crystal	symmetry	system	measured	theory	result
Zn₂CuNi	Pmmn	-	-	r2SCAN	ΔE_f -0.17 eV atom⁻¹
Sb₂AsS₂(101̄) surface	C2/m	terminated by S over Sb and As	-	r2SCAN+rVV10	S surface-atom displacement along the outward normal, referenced to the slab center 0.00 Å
BiKIF₃	C2/m	-	-	r2SCAN	density-of-states mass of conduction electrons 2.6 m₀; electron effective density of states (Nc) at 300 K 1e+20 cm⁻³; ΔE to next CB 0.15 eV; hole effective mass m_h* 0.96 m₀; valence band DOS mass 2.9 m₀; effective density of states in the valence band at 300 K 1.2e+20 cm⁻³
PbPdSm	P6̄2m	-	-	r2SCAN	elastic tensor component C11 140 GPa; elastic tensor component C12 56.0 GPa; elastic tensor component C13 78.6 GPa; elastic tensor component C33 104 GPa; elastic tensor component C44 45.6 GPa
InGa7Se5S3	P3m1	at 4.5 GPa	-	PBE0	theoretical minimum direct band gap 2.529 eV
RhNi₄Sc₅	P4/mmm	-	-	r2SCAN	product of resistivity and electron mean free path along the least favourable axis 10.6 ×10⁻¹⁶ Ω m²
Fe2SBr2	C2	-	-	r2SCAN	ΔE_f -0.63 eV atom⁻¹
1T-tantalum carbosulfide	P3̄m1	-	-	r2SCAN+rVV10	max. phonon frequency 631 cm⁻¹; phonon band center 298 cm⁻¹; Debye temperature θ_D from the average phonon frequency 571 K; largest phonon DOS gap 193 cm⁻¹; ZPVE 55.3 meV per atom; specific isochoric heat capacity c_v at T = 298 K 0.234 J/g·K
AuRb₄Br₃	Cmmm	-	-	r2SCAN+rVV10	c-axis hole effective mass 1.5 m₀; hole effective mass along the b axis 23 m₀
Al₃Pd₂Co	P4/mmm	Au_Co, 1 in 4	-	r2SCAN+rVV10	substitution energy 0.52 eV
Ti3Ni4As4	Immm	double counting: fixed, bands: r2scan, kelvin: 600	-	r2SCAN+DMFT at 600 K with a fixed double counting, paramagnetic	DMFT gap in the paramagnetic phase 0.0 eV; m*/m_DFT from DMFT 1.25; Sommerfeld parameter γ per f.u. in dynamical mean-field theory (DMFT) 18.6 mJ/(mol K²); largest long-lived local moment of the paramagnet along a single axis from dynamical mean-field theory 0.18 Bohr magnetons; maximum instantaneous local moment along a single axis (DMFT) 1.58 Bohr magnetons
NaGeVS₃	P2₁/m	-	-	r2SCAN+rVV10	nearest-neighbour Ge–S distance 2.34 Å; nearest-neighbour V–S distance 2.34 Å; nearest-neighbour Na–S distance 2.75 Å
CuBSe₂	Pna2₁	-	-	r2SCAN	electron occupation of the 3d subshell per copper atom 9.8; band center ε_3d − E_VBM of occupied Cu states -2.14 eV; electron occupation of the 2p subshell per boron atom 2.3; electron occupation of the 4p subshell per selenium atom 4.3; band center ε_4p − E_VBM of occupied Se states -4.48 eV
AuPd₆Cr₂	Fmmm	-	-	r2SCAN + SOC	MAE density 1.03 MJ/m³; E_MAE 0.44 meV per magnetic atom
IrCo₅	C2/m	-	-	r2SCAN	elastic tensor component C44 156 GPa; elastic tensor component C55 91.9 GPa; elastic tensor component C66 153 GPa; elastic tensor component C15 43.2 GPa; elastic tensor component C25 -2.8 GPa; elastic tensor component C35 -45.8 GPa
AcOCl	P4/nmm	-	density 7.23 g/cm³ (PbFCl type, X-ray density from lattice constants, X-ray diffraction)	r2SCAN	modulus of rigidity 34.5 GPa; tensile modulus 89.0 GPa; Poisson's ratio ν 0.29; ρ 7.14 g cm⁻³; bulk modulus 70.5 GPa; A_U 0.44